| Crystal | Space group | Theory | Result |
|---|---|---|---|
| CsHgPb | I-4 | r2SCAN meta-GGA | unit cell volume 1103 Å³; number of atoms in the cell 24 |
| Sc<sub>2</sub>N | P-3m1 | DFT (PBEsol) | unit cell volume (3 atoms) 47.37 Å³ |